TiPdSi₂ (space group Pmmm) | PET-OMat-S (machine-learned potential) | unit-cell volume (4 atoms): 57.11 Å³
In₂GaP₃ (space group P3m1) | GFN1-xTB (tight binding) | unit cell volume (6 atoms): 149.2 Å³
rutile WO2 (space group P42/mnm) | PBE | cell volume (6 atoms): 67.42 Å³
Cd₂HgSTe₂ (space group Imm2) | r²SCAN | unit-cell volume (Z = 2): 383.1 Å³